DFT results

## Al5 Nb1 Ti2 (Pmmm, #47)
HSE12s results
calculated band gap: 0.00 eV

## K₃CmBr₆ (P2₁/c, #14)
r2SCAN+rVV10 results
other spins edge below the valence band top: 0.36 eV
other spins edge above the conduction band bottom: 1.17 eV

## CrB-type scandium monosilicide
hybrid DFT (HSE06) results
remark: without LO-TO splitting
highest zone-center phonon: 402 cm⁻¹

## As1 Fe1 P1 (Pmn2₁, #31)
DFT (r2SCAN) results
electron density of states mass: 2.3 m_e
effective density of conduction states at 300 K: 9e+19 per cm³
distance to the next conduction band: 0.31 eV
hole mass: 2.0 m_e
hole density of states mass: 6.1 m_e
effective density of valence states at 300 K: 3.8e+20 per cm³